First-principles data

According to r2SCAN + SOC, holes in HgZnO2 [R-3m] (remark: The undoped crystal's own electrons and holes change the coefficient by 10 μV/K or more up to 10¹⁸ per cm³ at 900 K, and the second set's often at heavier doping and lower temperature too. Those values hang on the gap, and on giving electrons and holes the same relaxation time. r2SCAN usually makes a gap too narrow. HSE06 gives these bands a gap of 2.28 eV) has a thermoelectric power at 900 K and a carrier density of 1e+18 cm⁻³ of 656 μV/K, a thermoelectric power at 900 K and a carrier density of 1e+19 cm⁻³ of 653 μV/K, a thermoelectric power at 900 K and a carrier density of 1e+20 cm⁻³ of 457 μV/K and a thermoelectric power at 900 K and a carrier density of 1e+21 cm⁻³ of 259 μV/K.

According to HSE06 + SOC, holes in tungsten disulfide (WS₂) [P6̄m2] has a thermoelectric power at 900 K and a carrier density of 1e+18 cm⁻³ of 590 μV/K, a thermoelectric power at 900 K and a carrier density of 1e+19 cm⁻³ of 393 μV/K, a thermoelectric power at 900 K and a carrier density of 1e+20 cm⁻³ of 211 μV/K and a thermoelectric power at 900 K and a carrier density of 1e+21 cm⁻³ of 92 μV/K.

At the hybrid DFT (HSE06) level, holes in Sm₂O₂CN₂ [P3̄m1] shows a thermoelectric power at 900 K and a carrier density of 1e+18 cm⁻³ of 836 μV/K, a thermoelectric power at 900 K and a carrier density of 1e+19 cm⁻³ of 638 μV/K, a thermoelectric power at 900 K and a carrier density of 1e+20 cm⁻³ of 439 μV/K and a thermoelectric power at 900 K and a carrier density of 1e+21 cm⁻³ of 243 μV/K.

According to HSE06 + SOC, n-type conduction in Ba₂NCl [R3̄m] has a thermoelectric power at 900 K and a carrier density of 1e+18 cm⁻³ of -671 μV/K, a thermoelectric power at 900 K and a carrier density of 1e+19 cm⁻³ of -473 μV/K, a thermoelectric power at 900 K and a carrier density of 1e+20 cm⁻³ of -278 μV/K and a thermoelectric power at 900 K and a carrier density of 1e+21 cm⁻³ of -109 μV/K.

According to r2SCAN + SOC, n-type conduction in BaPdS₂O₈ [C2/m] has a thermoelectric power at 900 K and a carrier density of 1e+18 cm⁻³ of -776 μV/K, a thermoelectric power at 900 K and a carrier density of 1e+19 cm⁻³ of -583 μV/K, a thermoelectric power at 900 K and a carrier density of 1e+20 cm⁻³ of -384 μV/K and a thermoelectric power at 900 K and a carrier density of 1e+21 cm⁻³ of -178 μV/K.

At the HSE06 + SOC level, holes in YVO₈Se₂ [Aem2] shows a thermoelectric power at 900 K and a carrier density of 1e+18 cm⁻³ of 688 μV/K, a thermoelectric power at 900 K and a carrier density of 1e+19 cm⁻³ of 490 μV/K, a thermoelectric power at 900 K and a carrier density of 1e+20 cm⁻³ of 292 μV/K and a thermoelectric power at 900 K and a carrier density of 1e+21 cm⁻³ of 105 μV/K.

According to HSE06 + SOC, holes in Ba₃SeS₂ [Immm] has a thermoelectric power at 900 K and a carrier density of 1e+18 cm⁻³ of 767 μV/K, a thermoelectric power at 900 K and a carrier density of 1e+19 cm⁻³ of 569 μV/K, a thermoelectric power at 900 K and a carrier density of 1e+20 cm⁻³ of 372 μV/K and a thermoelectric power at 900 K and a carrier density of 1e+21 cm⁻³ of 185 μV/K.

At the HSE06 + SOC level, holes in In₂ZnTeS₃ [P1] shows a thermoelectric power at 900 K and a carrier density of 1e+18 cm⁻³ of 672 μV/K, a thermoelectric power at 900 K and a carrier density of 1e+19 cm⁻³ of 475 μV/K, a thermoelectric power at 900 K and a carrier density of 1e+20 cm⁻³ of 285 μV/K and a thermoelectric power at 900 K and a carrier density of 1e+21 cm⁻³ of 125 μV/K.

At the HSE06 + SOC level, holes in Ca₃AsBr₃ [Pm3̄m] shows a thermoelectric power at 900 K and a carrier density of 1e+18 cm⁻³ of 621 μV/K, a thermoelectric power at 900 K and a carrier density of 1e+19 cm⁻³ of 424 μV/K, a thermoelectric power at 900 K and a carrier density of 1e+20 cm⁻³ of 237 μV/K and a thermoelectric power at 900 K and a carrier density of 1e+21 cm⁻³ of 106 μV/K.

According to HSE06 + SOC, n-type conduction in GaAgP₂S₆ [C2] has a thermoelectric power at 900 K and a carrier density of 1e+18 cm⁻³ of -549 μV/K, a thermoelectric power at 900 K and a carrier density of 1e+19 cm⁻³ of -354 μV/K, a thermoelectric power at 900 K and a carrier density of 1e+20 cm⁻³ of -184 μV/K and a thermoelectric power at 900 K and a carrier density of 1e+21 cm⁻³ of -89 μV/K.

According to r2SCAN + SOC, holes in ZnGeAsP [Cc] has a thermoelectric power at 900 K and a carrier density of 1e+18 cm⁻³ of 635 μV/K, a thermoelectric power at 900 K and a carrier density of 1e+19 cm⁻³ of 448 μV/K, a thermoelectric power at 900 K and a carrier density of 1e+20 cm⁻³ of 262 μV/K and a thermoelectric power at 900 K and a carrier density of 1e+21 cm⁻³ of 112 μV/K.

At the r2SCAN + SOC level, holes in vanadium molybdenum oxide (V₂MoO₈) [Cmm2] (remark: The undoped crystal's own electrons and holes change the coefficient by 10 μV/K or more up to 10¹⁸ per cm³ at 900 K, and the second set's often at heavier doping and lower temperature too. Those values hang on the gap, and on giving electrons and holes the same relaxation time. r2SCAN usually makes a gap too narrow. HSE06 gives these bands a gap of 2.12 eV) shows a thermoelectric power at 900 K and a carrier density of 1e+18 cm⁻³ of 563 μV/K, a thermoelectric power at 900 K and a carrier density of 1e+19 cm⁻³ of 572 μV/K, a thermoelectric power at 900 K and a carrier density of 1e+20 cm⁻³ of 377 μV/K and a thermoelectric power at 900 K and a carrier density of 1e+21 cm⁻³ of 183 μV/K.

According to r2SCAN + SOC, holes in sodium closo-dodecaborate (Na₂B₁₂H₁₂) [P2₁/c] (remark: The holes are so heavy that they may hop rather than move in bands, which the calculation assumes) has a thermoelectric power at 900 K and a carrier density of 1e+18 cm⁻³ of 884 μV/K, a thermoelectric power at 900 K and a carrier density of 1e+19 cm⁻³ of 686 μV/K, a thermoelectric power at 900 K and a carrier density of 1e+20 cm⁻³ of 488 μV/K and a thermoelectric power at 900 K and a carrier density of 1e+21 cm⁻³ of 289 μV/K.

According to r2SCAN + SOC, n-type conduction in antifluorite rubidium selenide [Fm3̄m] has a thermoelectric power at 900 K and a carrier density of 1e+18 cm⁻³ of -496 μV/K, a thermoelectric power at 900 K and a carrier density of 1e+19 cm⁻³ of -301 μV/K and a thermoelectric power at 900 K and a carrier density of 1e+20 cm⁻³ of -127 μV/K.

According to r2SCAN + SOC, holes in Sr₂SeO₄F₂ [C2/c] has a thermoelectric power at 900 K and a carrier density of 1e+18 cm⁻³ of 759 μV/K, a thermoelectric power at 900 K and a carrier density of 1e+19 cm⁻³ of 561 μV/K, a thermoelectric power at 900 K and a carrier density of 1e+20 cm⁻³ of 362 μV/K and a thermoelectric power at 900 K and a carrier density of 1e+21 cm⁻³ of 164 μV/K.

At the r2SCAN + SOC level, holes in SrCa₆O₁₇P₄ [R3̄m] (remark: The holes are so heavy that they may hop rather than move in bands, which the calculation assumes) shows a thermoelectric power at 900 K and a carrier density of 1e+18 cm⁻³ of 816 μV/K, a thermoelectric power at 900 K and a carrier density of 1e+19 cm⁻³ of 617 μV/K, a thermoelectric power at 900 K and a carrier density of 1e+20 cm⁻³ of 418 μV/K and a thermoelectric power at 900 K and a carrier density of 1e+21 cm⁻³ of 213 μV/K.

According to r2SCAN + SOC, n-type conduction in lead magnesium tungstate (Pb₂MgWO₆) [Fm3̄m] has a thermoelectric power at 900 K and a carrier density of 1e+18 cm⁻³ of -782 μV/K, a thermoelectric power at 900 K and a carrier density of 1e+19 cm⁻³ of -584 μV/K, a thermoelectric power at 900 K and a carrier density of 1e+20 cm⁻³ of -387 μV/K and a thermoelectric power at 900 K and a carrier density of 1e+21 cm⁻³ of -204 μV/K.

According to r2SCAN + SOC, n-type conduction in In₂GeS₄ [C2/m] (remark: The undoped crystal's own electrons and holes change the coefficient by 10 μV/K or more up to 10¹⁹ per cm³ at 900 K, and the second set's often at heavier doping and lower temperature too. Those values hang on the gap, and on giving electrons and holes the same relaxation time. r2SCAN usually makes a gap too narrow. HSE06 gives these bands a gap of 1.15 eV) has a thermoelectric power at 900 K and a carrier density of 1e+18 cm⁻³ of -276 μV/K, a thermoelectric power at 900 K and a carrier density of 1e+19 cm⁻³ of -418 μV/K, a thermoelectric power at 900 K and a carrier density of 1e+20 cm⁻³ of -242 μV/K and a thermoelectric power at 900 K and a carrier density of 1e+21 cm⁻³ of -88 μV/K.

At the HSE06 + SOC level, holes in LaInOSe2 [P4/nmm] shows a thermoelectric power at 900 K and a carrier density of 1e+18 cm⁻³ of 657 μV/K, a thermoelectric power at 900 K and a carrier density of 1e+19 cm⁻³ of 460 μV/K, a thermoelectric power at 900 K and a carrier density of 1e+20 cm⁻³ of 273 μV/K and a thermoelectric power at 900 K and a carrier density of 1e+21 cm⁻³ of 134 μV/K.

According to HSE06 + SOC, holes in Si₂TeSe₃ [Cm] has a thermoelectric power at 900 K and a carrier density of 1e+18 cm⁻³ of 738 μV/K, a thermoelectric power at 900 K and a carrier density of 1e+19 cm⁻³ of 540 μV/K, a thermoelectric power at 900 K and a carrier density of 1e+20 cm⁻³ of 342 μV/K and a thermoelectric power at 900 K and a carrier density of 1e+21 cm⁻³ of 148 μV/K.

According to r2SCAN + SOC, holes in strontium hafnium tin oxide (Sr₂HfSnO₆) [P2₁/c] has a thermoelectric power at 900 K and a carrier density of 1e+18 cm⁻³ of 879 μV/K, a thermoelectric power at 900 K and a carrier density of 1e+19 cm⁻³ of 681 μV/K, a thermoelectric power at 900 K and a carrier density of 1e+20 cm⁻³ of 483 μV/K and a thermoelectric power at 900 K and a carrier density of 1e+21 cm⁻³ of 286 μV/K.

According to r2SCAN + SOC, holes in MgMoTeO6 [P21212] has a thermoelectric power at 900 K and a carrier density of 1e+18 cm⁻³ of 849 μV/K, a thermoelectric power at 900 K and a carrier density of 1e+19 cm⁻³ of 651 μV/K, a thermoelectric power at 900 K and a carrier density of 1e+20 cm⁻³ of 452 μV/K and a thermoelectric power at 900 K and a carrier density of 1e+21 cm⁻³ of 251 μV/K.

According to HSE06 + SOC, holes in barium platinum sulfide (BaPt₂S₄) [P2₁/m] has a thermoelectric power at 900 K and a carrier density of 1e+18 cm⁻³ of 764 μV/K, a thermoelectric power at 900 K and a carrier density of 1e+19 cm⁻³ of 566 μV/K, a thermoelectric power at 900 K and a carrier density of 1e+20 cm⁻³ of 367 μV/K and a thermoelectric power at 900 K and a carrier density of 1e+21 cm⁻³ of 170 μV/K.

According to r2SCAN + SOC, holes in calcite CaCO3 [R-3c] has a thermoelectric power at 900 K and a carrier density of 1e+18 cm⁻³ of 860 μV/K, a thermoelectric power at 900 K and a carrier density of 1e+19 cm⁻³ of 662 μV/K, a thermoelectric power at 900 K and a carrier density of 1e+20 cm⁻³ of 463 μV/K and a thermoelectric power at 900 K and a carrier density of 1e+21 cm⁻³ of 264 μV/K.

At the r2SCAN + SOC level, n-type conduction in Sb₂OSe₂ [C2/m] (remark: The undoped crystal's own electrons and holes change the coefficient by 10 μV/K or more up to 10¹⁸ per cm³ at 900 K, and the second set's often at heavier doping and lower temperature too. Those values hang on the gap, and on giving electrons and holes the same relaxation time. r2SCAN usually makes a gap too narrow. HSE06 gives these bands a gap of 1.35 eV) shows a thermoelectric power at 900 K and a carrier density of 1e+18 cm⁻³ of -568 μV/K, a thermoelectric power at 900 K and a carrier density of 1e+19 cm⁻³ of -440 μV/K, a thermoelectric power at 900 K and a carrier density of 1e+20 cm⁻³ of -243 μV/K and a thermoelectric power at 900 K and a carrier density of 1e+21 cm⁻³ of -49 μV/K.

At the r2SCAN + SOC level, holes in barium calcium titanium oxide (Ba₃CaTi₂O₈) [P3̄m1] shows a thermoelectric power at 900 K and a carrier density of 1e+18 cm⁻³ of 877 μV/K, a thermoelectric power at 900 K and a carrier density of 1e+19 cm⁻³ of 678 μV/K, a thermoelectric power at 900 K and a carrier density of 1e+20 cm⁻³ of 480 μV/K and a thermoelectric power at 900 K and a carrier density of 1e+21 cm⁻³ of 282 μV/K.

According to r2SCAN + SOC, holes in cadmium zinc selenide (CdZn₄Se₅) [I4̄m2] has a thermoelectric power at 900 K and a carrier density of 1e+18 cm⁻³ of 664 μV/K, a thermoelectric power at 900 K and a carrier density of 1e+19 cm⁻³ of 467 μV/K, a thermoelectric power at 900 K and a carrier density of 1e+20 cm⁻³ of 275 μV/K and a thermoelectric power at 900 K and a carrier density of 1e+21 cm⁻³ of 123 μV/K.

At the r2SCAN + SOC level, holes in Zn3MoN4 [Pmn21] shows a thermoelectric power at 900 K and a carrier density of 1e+18 cm⁻³ of 758 μV/K, a thermoelectric power at 900 K and a carrier density of 1e+19 cm⁻³ of 560 μV/K, a thermoelectric power at 900 K and a carrier density of 1e+20 cm⁻³ of 364 μV/K and a thermoelectric power at 900 K and a carrier density of 1e+21 cm⁻³ of 188 μV/K.

At the r2SCAN + SOC level, holes in magnesium mercury selenide (Mg₂HgSe₃) [Cc] shows a thermoelectric power at 900 K and a carrier density of 1e+18 cm⁻³ of 731 μV/K, a thermoelectric power at 900 K and a carrier density of 1e+19 cm⁻³ of 532 μV/K, a thermoelectric power at 900 K and a carrier density of 1e+20 cm⁻³ of 336 μV/K and a thermoelectric power at 900 K and a carrier density of 1e+21 cm⁻³ of 152 μV/K.

According to r2SCAN + SOC, holes in SnHgAg₂Se₃S [Cm] (remark: The undoped crystal's own electrons and holes change the coefficient by 10 μV/K or more up to 10¹⁸ per cm³ at 300 K, up to 10¹⁹ at 600 K and up to 10²⁰ at 900 K, and the second set's often at heavier doping and lower temperature too. Those values, of which some even have their sign reversed, hang on the gap, and on giving electrons and holes the same relaxation time. r2SCAN usually makes a gap too narrow. HSE06 gives these bands a gap of 0.57 eV) has a thermoelectric power at 900 K and a carrier density of 1e+18 cm⁻³ of -64 μV/K, a thermoelectric power at 900 K and a carrier density of 1e+19 cm⁻³ of -12 μV/K, a thermoelectric power at 900 K and a carrier density of 1e+20 cm⁻³ of 266 μV/K and a thermoelectric power at 900 K and a carrier density of 1e+21 cm⁻³ of 166 μV/K.

According to r2SCAN + SOC, n-type conduction in sodalite-type Li₄Be₃P₃O₁₂Cl has a thermoelectric power at 900 K and a carrier density of 1e+18 cm⁻³ of -563 μV/K, a thermoelectric power at 900 K and a carrier density of 1e+19 cm⁻³ of -366 μV/K and a thermoelectric power at 900 K and a carrier density of 1e+20 cm⁻³ of -180 μV/K.

At the r2SCAN + SOC level, n-type conduction in chromium diphosphide (CrP₂) [C2/m] (remark: The undoped crystal's own electrons and holes change the coefficient by 10 μV/K or more up to 10²¹ per cm³ at 300 K, up to 10²¹ at 600 K and up to 10²¹ at 900 K, and the second set's often at heavier doping and lower temperature too. Those values, of which some even have their sign reversed, hang on the overlap, and on giving electrons and holes the same relaxation time. r2SCAN can close a real gap. HSE06 gives these bands no gap) shows a thermoelectric power at 900 K and a carrier density of 1e+18 cm⁻³ of 16 μV/K, a thermoelectric power at 900 K and a carrier density of 1e+19 cm⁻³ of 16 μV/K, a thermoelectric power at 900 K and a carrier density of 1e+20 cm⁻³ of 16 μV/K and a thermoelectric power at 900 K and a carrier density of 1e+21 cm⁻³ of 11 μV/K.